formula	symmetry	case	functional	result
Y4RhIn12	Im-3m	-	r²SCAN	ħω_p 3.54 eV; Fermi velocity v$_{F}$ (rms) 6.54 ×10⁵ m/s; ρ$_{0}$ × λ 27.2 ×10⁻¹⁶ Ω m²
BaCdO$_{2}$	Pnma, #62	(014)-oriented surface	r²SCAN	surface energy σ 0.9 J/m2
Pd$_{5}$SnSi	P4/mmm, #123	-	r²SCAN	electron–phonon coupling constant λ 0.13; relative contribution of the three lowest phonon branches to λ 34 %; SC transition temperature (Tc) 0.00 K; anisotropic T$_{c}$ 0.00 K; phonon-enhanced Sommerfeld coefficient 2.7 mJ/(K² mol of formula units); N(E$_{F}$) for both spins 0.15 per eV per atom
KSnS$_{4}$	P2$_{1}$/c, #14	-	r2SCAN+rVV10	energy separation between the two highest valence bands 0.07 eV
Y$_{6}$Al$_{2}$SiS$_{14}$	P3, #143	-	r²SCAN	frequency of the most intense Raman mode 401 cm⁻¹; area % of the strongest Raman peak 14; scattering efficiency of the strongest Raman-active phonon 210 ×10⁻⁹ per cm per sr; Raman scattering efficiency integrated over the whole spectrum 1500 ×10⁻⁹ per cm per sr; orientationally averaged clamped-ion permittivity 6.34
Zr$_{2}$AlSi	Pmmn, #59	-	r²SCAN	N(E$_{F}$) 0.48 per eV per atom
C$_{17}$H$_{18}$N$_{2}$OS	P$\bar{1}$, #2	-	r2SCAN+rVV10	atomic volume 10 Å^3/atom
Tl$_{2}$AuF$_{8}$	C2/m, #12	-	r²SCAN	n(F 2p) per atom summed over filled states 5.6; VBM-referenced center of mass of the occupied F 2p partial DOS -3.85 eV
In2BiSe	Imma	-	PBEsol	average DOS within approximately ±0.4 eV of the Fermi level 0.440 states/eV per atom; isotropic shear modulus μ (Hill approximation) 16.84 GPa; Young's modulus (Voigt–Reuss–Hill average) 45.68 GPa; ω$_{max}$(Γ) of the simulation cell 138.8 cm⁻¹; isotropic Poisson ratio (VRH) 0.357; speed of sound (longitudinal, polycrystalline) 3.094 km/s
Si	-	Se–As defect pair ($\mathrm{Se_{Si}}$–$\mathrm{As_{Si}}$)	HSE06	donor level (0/+1) above E$_{v}$ 0.99 eV; donor level (0/+1) below E$_{c}$ 0.15 eV
Rh$_{3}$TeBr$_{7}$	P3m1, #156	-	r2SCAN+rVV10	Rh-site V$_{zz}$ -1.77 ×10²¹ V/m²; Rh quadrupolar asymmetry parameter η$_{Q}$ 0.25; Te-site V$_{zz}$ -14.7 ×10²¹ V/m²; Te quadrupolar asymmetry parameter η$_{Q}$ 0.00
RhZnGe	P4/nmm, #129	-	r²SCAN	mass per unit volume 9.02 g/cm^3
Ti3Nb5S12	P321	double counting: fixed, bands: pbesol, kelvin: 600	PBEsol+DMFT at 600 K with a fixed double counting	magnetic-ion character at the poorer band edge in DMFT, set to 0 if gapless or if a wide band determines the gap 0.00 %
NdS2	P21/c	-	r²SCAN	stiffness coefficient c$_{11}$ 159 GPa; stiffness coefficient c$_{12}$ 57.9 GPa; stiffness coefficient c$_{13}$ 45.7 GPa; stiffness coefficient c$_{22}$ 129 GPa; stiffness coefficient c$_{23}$ 49.5 GPa; stiffness coefficient c$_{33}$ 133 GPa
CaAgBiTe3	P21/m	-	r2SCAN+rVV10	E$_{f}$ -0.7 eV per atom
BaSn2	P63/mmc	-	r²SCAN	E$_{f}$ -0.7 eV per atom